Calculations on tetragonal MnZnSn (P4/nmm) with HISS (remark: not the ground state) yield a unit cell volume of 118.2 Å³, a number of atoms in the cell of 6 and a volume per atom of 19.71 Å³.
Calculations on double perovskite Pb2MgTeO6 (R-3) with DFT-r2SCAN yield a cell volume (hexagonal axes) of 383.4 Å³ and a number of atoms in the cell of 30.
With PET-OMat-S (machine-learned potential), we obtain for monoclinic InGa2AlSb4 (Cm) a unit-cell volume of 506.5 Å³ and a number of formula units Z of 2.
With r2SCAN+rVV10, we obtain for Sc2Si2Te3S3 (P1) a conventional cell volume (10 atoms) of 263.9 Å³ and a volume per atom of 26.39 Å³.
Calculations on tetragonal Mn2Al3 (I4/mmm) with DFT-r2SCAN yield a cell volume V (10 atoms) of 142.0 Å³.
With DFT-PBEsol, we obtain for chalcopyrite-type LiPN2 a unit cell volume of 149.1 Å³ and a number of formula units Z of 4.
Calculations on trigonal MgZn2Se3 (P3m1) with optB86b-vdW yield a cell volume V of 144.8 Å³, a number of atoms in the cell of 6 and a volume per atom of 24.14 Å³.
With DFT-PBE, we obtain for trigonal Y3Cu7S8 (P3m1) a conventional cell volume (Z = 1) of 329.2 Å³ and a volume per atom of 18.29 Å³.
Calculations on orthorhombic Al7InN8 (Cmmm) with PET-MAD-S 1.6 (machine-learned potential) yield a volume of the conventional unit cell of 283.6 Å³ and a number of formula units Z of 2.
Calculations on hexagonal ordered Ge0.5Si0.5O2 (P63) with MACE-MPA-0 (machine-learned potential) yield a cell volume V of 206.1 Å³ and a number of atoms in the cell of 12.
With PBE+U, we obtain for hexagonal Cs3Cr2F9 (P63/mmc) a volume of the conventional unit cell (28 atoms) of 551.9 Å³.
Calculations on monoclinic Hf2SnO (Cc) with MS-B86bl yield a volume of the conventional unit cell of 288.6 Å³ and a number of atoms in the cell of 16.